Calculations on rhombohedral HgHfS2 (R-3m) with PET-OMAD-S (machine-learned potential) yield a mean atomic volume of 23.6 Å^3/atom.
With r2SCAN, we obtain for rock-salt HfC (Fm-3m) a 1D u_rms(Hf) at 0 K of 0.025 Å and a 1D u_rms(C) at 0 K of 0.051 Å.
Calculations on tetragonal InMg2Y (P4/mmm) with r2SCAN yield an electric field gradient Vzz at In of 10.7 ×10²¹ V/m², an asymmetry parameter η of the In EFG tensor of 0.00, a size of the In NMR quadrupolar coupling CQ of 199 MHz and a highest zero-field quadrupole resonance frequency of the In nuclei of 33.2 MHz.
Calculations on hexagonal Sn2Al3RhY3 (P-62m) with HSE12s yield an elastic stiffness coefficient c33 of 174.1 GPa, an elastic stiffness coefficient c44 of 87.87 GPa, a νH of 0.213, a longitudinal sound speed in the polycrystalline material of 5.381 km s⁻¹, a transverse sound velocity vt of the polycrystalline aggregate of 3.251 km s⁻¹ and a Debye temperature (elastic) of 384.0 K.